Computed values

Calculations on HfReS2Te2 (P3m1, No. 156) with rVV10 yield a conventional cell volume (Z = 1) of 146.4 Å³ and a volume per atom of 24.39 Å³.
Calculations on ordered Cd0.5Zn0.5As2 (F222, No. 22) with DFT-HSE06 yield a conventional cell volume of 564.2 Å³ and a number of atoms in the cell of 24.
With r2SCAN+rVV10, we obtain for Tl2Zn3Te4 (C222) a conventional cell volume of 530.5 Å³, a number of formula units Z of 2 and a volume per atom of 29.47 Å³.
Calculations on CaNiSn3 (I4mm, No. 107) with DFT-r2SCAN yield a conventional cell volume of 237.1 Å³ and a number of formula units Z of 2.
Calculations on Zn3NCl2I (Pm) with vdW-DF3-opt2 yield a conventional cell volume (Z = 1) of 149.8 Å³ and a volume per atom of 21.39 Å³.
With TPSS, we obtain for Ge3Si (R3m, No. 160) a conventional cell volume (hexagonal axes) of 273.0 Å³ and a number of formula units Z of 3.
With DFT-r2SCAN, we obtain for Sr6Cu2AuBi3 (Immm) a conventional cell volume of 752.9 Å³, a number of formula units Z of 2 and a volume per atom of 31.37 Å³.
With r2SCAN+rVV10, we obtain for RhSb3 (rhodium triantimonide) (Im-3, No. 204) a conventional cell volume of 797.8 Å³ and a number of formula units Z of 8.
Calculations on Ni2P2Sc (I4/mmm, No. 139) with DFT-r2SCAN yield a conventional cell volume of 129.1 Å³ and a number of formula units Z of 2.
With DFT-PBEsol, we obtain for rhombohedral germanium monotelluride a conventional cell volume (hexagonal axes) of 157.1 Å³, a number of formula units Z of 3 and a volume per atom of 26.19 Å³.
Calculations on PrCrO3 (praseodymium chromite) (Pnma, No. 62) with r2SCAN+U yield a conventional cell volume (Z = 4) of 233.6 Å³.
With MACE-MPA-0 (machine-learned potential), we obtain for Sr2ZrRuO6 (C2/m) a conventional cell volume of 269.6 Å³, a number of formula units Z of 2 and a volume per atom of 13.48 Å³.
With DFT-HSE06, we obtain for HfN2TiZr (R3m, No. 160) a conventional cell volume (hexagonal axes) of 196.2 Å³ and a number of atoms in the cell of 15.
With DFT-r2SCAN, we obtain for PmScSiO5 (P-1) a conventional cell volume of 199.7 Å³, a number of atoms in the cell of 16 and a volume per atom of 12.48 Å³.
Calculations on Cr3Si8W (C222, No. 21) with DFT-r2SCAN yield a conventional cell volume of 289.7 Å³ and a number of formula units Z of 2.
With PET-OMAD-S (machine-learned potential), we obtain for Al3CaRu2 (P4/mmm, No. 123) a conventional cell volume (Z = 1) of 96.61 Å³.
With DFT-PBE, we obtain for Bi2NbO8Ta (Pm, No. 6) a conventional cell volume of 177.0 Å³, a number of formula units Z of 1 and a volume per atom of 14.75 Å³.
With PET-OMAD-S (machine-learned potential), we obtain for Ga5Sb2AsTe3 (Pmm2) a conventional cell volume of 313.5 Å³ and a number of formula units Z of 1.
With SevenNet-0 (machine-learned potential), we obtain for ordered W0.5Mo0.5O3 (P4/mmm, No. 123) a conventional cell volume (8 atoms) of 114.7 Å³.
With r2SCAN+U, we obtain for Cl6GaRb2Ti (C2/m, No. 12) a conventional cell volume (20 atoms) of 648.0 Å³ and a volume per atom of 32.40 Å³.
Calculations on CoPb2 (I4/mcm) with DFT-r2SCAN yield a conventional cell volume (Z = 4) of 247.8 Å³.
With r2SCAN+rVV10, we obtain for In2MgP4Sn (I-42m, No. 121) a conventional cell volume (16 atoms) of 402.2 Å³ and a volume per atom of 25.14 Å³.
With RPBE, we obtain for Si4TiW (F222, No. 22) a conventional cell volume of 337.1 Å³ and a number of formula units Z of 4.
Calculations on Cu2LaO2ScTe2 (P4mm, No. 99) with DFT-PBEsol yield a conventional cell volume of 144.5 Å³ and a number of formula units Z of 1.